DFT results

crystal, functional, remark, threshold shift [V], added thickness [Å], energy per cation from its crystalline oxide [eV]
amorphous SiO2/largely crystalline HfO2 with an oxide layer of 75% Sr and 25% Nd, DFT-r2SCAN, a learned potential made the glass, -0.955, 2.565, -0.937
amorphous SiO2/HfO2 with an oxide layer of 75% Y and 25% Sn, DFT-r2SCAN, a learned potential made the glass, -0.248, 2.62, 0.153
amorphous SiO2/largely crystalline HfO2 with an oxide layer of 75% Te and 25% Ga, DFT-r2SCAN, a learned potential made the glass, -0.640, 3.241, -0.128